Zr5AlC2 in P-6m2 was studied in PET-OMat-S (machine-learned potential), where its volume equals 18 Å³ per atom.